Computed values

r2SCAN predicts that tetragonal Al2CrZn (I-4m2) (remark: doubtful: a missing or small moment may come from starting with too little spin, or none) has a unit-cell volume (Z = 2) of 107.2 Å³.

r2SCAN gives monoclinic Ca2Mn3O8 (C2/m) a unit cell volume (26 atoms) of 300.0 Å³.